Simulation summary

Q: What does rMS-RPBEl give for PuSi2 in P6/mmm, no. 191 (remark: not the ground state)?
A: The unit cell volume (3 atoms) is 53.71 Å³.